According to PBE force theorem, Monte Carlo, orthorhombic LuFeCo (space group Imma) (transition: Curie) has a TC (magnetic force theorem) of 832 K.
According to PBE force theorem, Monte Carlo, cubic MnPtBe2 (space group Fm-3m) (transition: Curie) has a TC (magnetic force theorem) of 463 K.